We ran r²SCAN shifted to the HSE06 gap on LiUVO6 (P-1) and found that its refractive index at long wavelengths is 1.88, its electronic permittivity is 3.54, its refractive index at 589 nm is 1.93, its birefringence at long wavelengths is 0.063, its birefringence at 589 nm is 0.066 and its Abbe number is 25.